crystal; symmetry; system; method; remark; offset of the empty surface band minimum below the bulk CBM [eV]; directionally averaged tensile surface stress [N/m]
Tl2Fe3S4; Ibam; (101) surface, ending in S over S; DFT (r2SCAN); -; 0.23; 0.2
pentahydroborite (CaB2O(OH)6·2H2O); -; (001) facet, top layer H, then H, O (out of OH), H, H (out of OH) and O; r²SCAN+rVV10; -; 0.54; 0.1
Ho2Zn(SO4)2(TeO3)2; P-1; (001) surface, ending in half a plane of Zn over O; DFT (r2SCAN); 4f levels left out; 0.77; -0.1
Au3F8; P21/c; (10-1) surface, ending in F over AuF2; r²SCAN+rVV10; -; 0.62; 0.4
Al2GaAs3; #9; (010) facet, top layer GaAlAs2, then Al2As2; DFT (r2SCAN); -; 0.54; 0.6
Ga2SiTe; #122; (001) facet, top layer a half-occupied layer of Ga, then SiTe; r²SCAN+rVV10; -; 0.38; 0.3
Y3AsO6; #36; (010) facet, top layer As, then 2 O, O and 2 Y; DFT (r2SCAN); -; 2.97; 0.8